Co1 Ni1 Pt4 [P3m1] | r²SCAN | unit cell volume (6 atoms) 84.54 Å³
O8 Ti3 W1 [Immm] | MACE-MPA-0 (machine-learned potential) | volume of the unit cell (24 atoms) 267.4 Å³ | volume per atom 11.14 Å³
C1 Li1 N1 S1 [R3m] | rev-vdW-DF2 | cell volume V (hexagonal axes) 241.1 Å³ | number of atoms in the cell 12
DyYV2O8 [I-4m2] | GGA-PBEsol | unit-cell volume 315.5 Å³ | number of atoms in the cell 24
CoPt3 [P4/nmm] | LDA | volume of the unit cell (8 atoms) 109.4 Å³
HfNiC [P-62m] | r²SCAN | conventional cell volume (9 atoms) 100.0 Å³
Be1 Mo1 N4 W1 Zn1 [R3m] | r²SCAN | volume of the conventional unit cell (hexagonal axes) 231.8 Å³ | number of atoms in the cell 24 | volume per atom 9.660 Å³
gamma-P3N5 | MACE-MPA-0+D3(BJ) (machine-learned potential) | cell volume V (Z = 2) 146.7 Å³
Pb4 Se2 Sn3 Te5 [R3m] | r²SCAN | unit-cell volume (hexagonal axes) 1353 Å³ | number of atoms in the cell 42
Ir2 W1 [Cmcm] | r²SCAN | unit cell volume (Z = 4) 175.3 Å³
zinc-blende BAs | SCAN | unit-cell volume (8 atoms) 109.1 Å³
Ba8 Pt2 Rh1 Zn1 [P2/m] | r²SCAN | cell volume (Z = 1) 540.8 Å³ | volume per atom 45.07 Å³